DFT results

[r²SCAN+rVV10] NaTa4O6 (P4/mmm): unit cell volume (11 atoms) = 137.4 Å³